Calculated properties

MgTl2Se4 (space group R-3m) was studied in PET-OMAD-S+D3(BJ) (machine-learned potential), where its enthalpy of formation equals -0.42 eV per atom. Within r²SCAN, MnFeCoSi (space group F-43m) is found to have a first moment of the normalized manganese partial phonon density of states of 260 cm⁻¹, a first moment of the normalized iron partial phonon density of states of 240 cm⁻¹, a first moment of the normalized cobalt partial phonon density of states of 235 cm⁻¹ and a first moment of the normalized silicon partial phonon density of states of 315 cm⁻¹. CuAlSeS (space group Cc, no. 9) was studied in r²SCAN, where its relative change in cell parameter a (%) for a relative volume change of 1% equals 0.36, its Δb/b (%) per 1% ΔV/V equals 0.35 and its axial strain εc (%) at a volume strain of 1% equals 0.32. Hg2PoTe (space group P4/mmm, no. 123) (+3% axial strain along [110] at fixed cross-section) was studied in r²SCAN, where its lowest optical phonon frequency at Γ (imaginary shown as negative) equals 12.60 cm⁻¹.